MgCdZn3O5 (Pna21) was studied in HSE, where its cell volume V (40 atoms) equals 506.8 Å³.
Within TPSS, Mg2BiAsP2 (P1) is found to have a unit cell volume of 145.2 Å³ and a number of atoms in the cell of 6.
Within HSEsol, BaYAgTe3 (Cmcm) is found to have a volume of the conventional unit cell of 751.0 Å³ and a number of formula units Z of 4.
Within OFR2, Mg3YCu4 (P4/mmm, #123) is found to have a unit-cell volume (Z = 1) of 131.7 Å³.
Within GGA-PBEsol, Cr2MoO9 (Cmmm, #65) is found to have a cell volume V (Z = 2) of 320.1 Å³.
LiBeN (P4/nmm, #129) was studied in r²SCAN, where its cell volume V equals 43.08 Å³ and its number of formula units Z equals 2.
TiNbCN (P4/mmm, #123) was studied in SCAN, where its unit cell volume equals 41.64 Å³ and its number of formula units Z equals 1.
BaBiAsO6 (P312) was studied in GGA-PBEsol, where its cell volume (Z = 1) equals 139.0 Å³.
Within r²SCAN, Zr4Co2Cd2In3 (P2/m, #10) is found to have a cell volume V of 221.8 Å³ and a number of formula units Z of 1.
Within WC, YNiZn4 (R3m, #160) is found to have a cell volume V (hexagonal axes) of 276.2 Å³, a number of atoms in the cell of 18 and a volume per atom of 15.34 Å³.
Within PBE0, Sr24Ca7PtO32 (Amm2, #38) is found to have a unit cell volume of 2093 Å³ and a number of atoms in the cell of 128.
Within r²SCAN, Ba3Pb3V4O16 (P1, #1) is found to have a volume of the conventional unit cell of 403.0 Å³, a number of formula units Z of 1 and a volume per atom of 15.50 Å³.